Computed values

- GaSeBr (Pmn2$_{1}$, #31): r2SCAN+rVV10 electron effective mass m* (in-plane) 0.27 mₑ, electron effective mass for density of states calculations 0.31 mₑ, effective DOS N$_{c}$ (T = 300 K) 4.4e+18 cm^-3, splitting between the lowest and second-lowest conduction bands 0.55 eV, hole eff. mass 1.2 mₑ, in-plane hole effective mass 0.80 mₑ
- AgP$_{15}$ (P-1, #2): r2SCAN+rVV10 electron effective mass m* (in-plane) 0.85 mₑ, electron effective mass for density of states calculations 1.0 mₑ, effective DOS N$_{c}$ (T = 300 K) 2.5e+19 cm^-3, splitting between the lowest and second-lowest conduction bands 0.12 eV, hole eff. mass 0.83 mₑ, in-plane hole effective mass 0.77 mₑ
- TiPbO$_{3}$ (C2/m, #12): r2SCAN+rVV10 electron effective mass m* (in-plane) 4.8 mₑ, electron effective mass for density of states calculations 11 mₑ, effective DOS N$_{c}$ (T = 300 K) 9.7e+20 cm^-3, splitting between the lowest and second-lowest conduction bands 0.04 eV, hole eff. mass 2.8 mₑ, in-plane hole effective mass 2.3 mₑ
- ScPSe$_{2}$S$_{2}$ (P-1, #2): r2SCAN+rVV10 electron effective mass m* (in-plane) 0.67 mₑ, electron effective mass for density of states calculations 1.9 mₑ, effective DOS N$_{c}$ (T = 300 K) 6.4e+19 cm^-3, splitting between the lowest and second-lowest conduction bands 0.63 eV, hole eff. mass 1.5 mₑ, in-plane hole effective mass 1.2 mₑ